We ran r2SCAN on AuCu3-type YIn3 in Pm-3m and found that its conventional cell volume (Z = 1) is 98.20 Å³ and its volume per atom is 24.55 Å³. We ran SevenNet-0+D3(BJ) (machine-learned potential) on rhombohedral Al<sub>2</sub>LiNbO<sub>6</sub> in R3 and found that its unit cell volume (hexagonal axes, 30 atoms) is 285.5 Å³ and its volume per atom is 9.517 Å³. We ran r2SCAN on orthorhombic As<sub>3</sub>In<sub>5</sub>OS<sub>2</sub> in Pmm2 and found that its volume of the conventional unit cell (Z = 1) is 308.6 Å³. We ran SevenNet-l3i5 (machine-learned potential) on K3Tl2InI6 in Cm and found that its unit cell volume is 1097 Å³ and its number of formula units Z is 2. When orthorhombic C<sub>3</sub>CrLa<sub>3</sub> in Cmcm is calculated with r2SCAN, the unit-cell volume is 529.5 Å³, the number of atoms in the cell is 28 and the volume per atom is 18.91 Å³. We ran r2SCAN on rhombohedral CuP<sub>2</sub>SbZr<sub>2</sub> in R3m and found that its conventional cell volume (hexagonal axes, 18 atoms) is 356.0 Å³ and its volume per atom is 19.78 Å³. When orthorhombic Ge<sub>2</sub>Mn<sub>5</sub> in Ibam is calculated with r2SCAN, the unit-cell volume (Z = 4) is 407.7 Å³. When rhombohedral Al<sub>3</sub>LaPt<sub>4</sub> in R-3m is calculated with HISS, the unit cell volume (hexagonal axes) is 421.6 Å³, the number of atoms in the cell is 24 and the volume per atom is 17.56 Å³. When Nd2MoTe3O12 in Pnma is calculated with r²SCAN+rVV10, the cell volume V is 1060 Å³, the number of atoms in the cell is 72 and the volume per atom is 14.72 Å³. When HgAlInTe4 in C2 is calculated with MACE-MPA-0+D3(BJ) (machine-learned potential), the conventional cell volume is 466.1 Å³ and the number of atoms in the cell is 14. We ran r2SCAN on orthorhombic Al<sub>2</sub>Ge in Cmcm and found that its cell volume is 1353 Å³ and its number of atoms in the cell is 72. We ran SevenNet-0+D3(BJ) (machine-learned potential) on K2ScSbTe2S2 in P2/m and found that its cell volume (8 atoms) is 231.6 Å³.